Tl5Au2Tc (space group #12)
functional: r2SCAN
formation energy: 0.0 eV per atom

Hf3Ca2O8 (space group #12)
functional: PBE0
electronic permittivity: 3.39
lowest optical vibration at Γ: 91 cm⁻¹
highest vibration at Γ, with the longitudinal shift: 682 cm⁻¹

MoNi15Zn4 (space group P4/mmm)
functional: r2SCAN
mean Bader charge (Mo): 0.80 e
mean Bader charge (Ni): -0.14 e
mean Bader charge (Zn): 0.31 e

Al0.77Si0.23O0.646N0.646 glass
functional: r2SCAN+rVV10
remark: a learned potential made the glass; this method failed its lab check; its conductivities tend to be low
Allen-Feldman thermal conductivity at 300 K: 1.46 W/(m K)
thermal diffusivity at 300 K: 0.619 mm²/s

Zn3Pt4Y2 (space group #64)
functional: r2SCAN
states at the Fermi level: 0.33 per eV per atom

HfBa4As4 (space group #137), T = 300 K
functional: r2SCAN+rVV10
frequency below which heat is carried in 100 nm grains (50%): 34 cm-1
frequency below which heat is carried in 100 nm grains (90%): 81 cm-1

CsCl-type CoTi, +2.25% shear deformation between [001] and [110]
functional: LDA
density of states within about 0.2 eV of the Fermi level: 1.327 states/eV per atom
mean Fermi velocity: 3.244 10⁵ m/s
largest spin moment on one atom: 0.000 μB

CuNbO3 (space group P21/c), Ti on Nb's site
functional: HSE06
transition level above valence band (+1/0): 0.15 eV
transition level below conduction band (+1/0): 1.67 eV
transition level above valence band (0/-1): 0.87 eV
transition level below conduction band (0/-1): 0.94 eV

CoNa5O2S (space group #123), (1 0 0) face, top layer Na3CoO2, then Na2S, from the bulk band edges
functional: r2SCAN
surface electron affinity: 1.8 eV

RhCaGe3 (space group #107), magnesium on the calcium site, substitution level 1/5
functional: r2SCAN
density of states within about 0.4 eV of the Fermi level: 0.359 states/eV per atom

IrCrI6 (space group #5)
functional: HSE06
calculated least direct gap: 1.85 eV
calculated band gap with spin-orbit coupling: 1.64 eV

Pd6La2Ge (space group #166)
functional: r2SCAN
resistivity times mean free path along worst axis: 25.5 ×10⁻¹⁶ Ω m²

CoRuSc2 (space group #123), (1 1 0) face, thickness t = 6.6 Å
functional: PBEsol
surface energy: 2.1 J/m²

Li2MnBr4 (space group Cmmm)
functional: r2SCAN+U
energy above hull: 3 meV/atom
density: 3.85 g/cm³

BaSrPt8B2 (space group P6/mmm)
functional: r2SCAN
shear modulus: 49.9 GPa
Young's modulus: 136 GPa
Poisson ratio: 0.36
density: 14.7 g/cm³
hydrostatic bulk modulus: 166 GPa
universal anisotropy index: 0.32

PdIn2 (space group I4/mcm)
functional: HSE12
remark: doubtful
density of states within about 0.2 eV of the Fermi level: 0.306 states/eV per atom

Sn2AlPt2NiZr3Li (space group #44)
functional: PBEsol
density: 9.04 g/cm³
energy above competing phases: 32 meV/atom

VHfGe (space group #129), (0 0 1) face, top layer Hf, then Ge
functional: r2SCAN
moment within spheres of topmost atoms (V): 0.75 μB

VRbFr2F6 (space group #166)
functional: r2SCAN+U
magnetisation: 0.12 T

Pt6RhMo2 (space group #12)
functional: r2SCAN
states at the Fermi level: 0.75 per eV per atom

Pnma Pt2Ge3(100) on Pnma NiSi(011)
functional: r2SCAN+rVV10
shortest distance across: 2.26 Å
contact potential: -0.0429 eV

Y2Mg3Cu (space group P63/mmc)
functional: r2SCAN
calculated band gap: 0.0 eV

ZnCd2HgSe4 (space group #121)
functional: HSE06
calculated band gap: 1.2 eV

Sn2TaTi3 (space group #65)
functional: r2SCAN
elastic constant (C11): 178 GPa
elastic constant (C12): 97.2 GPa
elastic constant (C13): 122 GPa
elastic constant (C22): 212 GPa
elastic constant (C23): 87.0 GPa
elastic constant (C33): 167 GPa